With HSE06, we obtain for double perovskite Ba2YSbO6 a theoretical band gap of 5.73 eV. Calculations on CdZn5S4Te2 (P3m1, No. 156) with PBEsol yield an elastic constant C44 of 18.69 GPa, a Poisson's ratio (Hill average) of 0.326, a longitudinal speed of sound in a polycrystal of 4.335 km/s, a transverse speed of sound in a polycrystal of 2.204 km/s and an elastic Debye temperature of 259.5 K. Calculations on La2Zn2Ga (C2/m) with r2SCAN yield a field gradient Vzz (Ga) of 1.67 ×10²¹ V/m², a field gradient's asymmetry (Ga) of 0.80, a quadrupole coupling size (Ga) of 6.91 MHz and a highest NQR line (Ga) of 3.81 MHz. Calculations on HfZr6Ti5Fe2Se4 (Cm, No. 8) with r2SCAN yield a density of 7.235 g/cm³, a mean distance to the nearest neighbour of 2.615 Å, a lattice constant a of 7.328 Å, a lattice constant b of 12.67 Å, a lattice constant c of 6.888 Å and a β of the conventional cell of 90.13 °. With r2SCAN, we obtain for Mg12Ag6Al (R-3, No. 148) a reflectance (450 nm) of 82 %, a reflectance (550 nm) of 82 %, a reflectance (633 nm) of 83 % and a reflectance (650 nm) of 83 %. With r2SCAN+rVV10 with HSE06 band edges, we obtain for F on S's site in K2Au2SnS4 (P-1) (site 2i at 0.21 0.5 0.26, in the growth that favours it most) a formation energy with Fermi level in mid gap of 1.56 eV. Calculations on YRhO3(1 0 2) surface (Pnma, No. 62) with r2SCAN yield a surface energy of 1.97 J/m². Calculations on glassy Ge15P15Te35Se35 (at.%) with r2SCAN+rVV10 (remark: a learned potential made the glass) yield a density of 4.59 g/cm³. Calculations on YAgSe2 (C2/m, No. 12) (+1% biaxial strain in the (010) plane) with HSE06 yield a theoretical smallest direct gap of 2.631 eV. With HSEsol, we obtain for Mg16CuGe16Sb31 (P2) a theoretical band gap of 0.64 eV. Calculations on RbMgFe2Br8 (P1, No. 1) with r2SCAN+U+rVV10 yield a magnetisation of 0.032 T. With r2SCAN, we obtain for NbVZn4 (F-43m, No. 216) a shear modulus of 71.3 GPa, a Young's modulus of 177 GPa, a Poisson ratio of 0.24, a density of 7.87 g/cm³, a hydrostatic bulk modulus of 113 GPa and a universal anisotropy index of 0.05.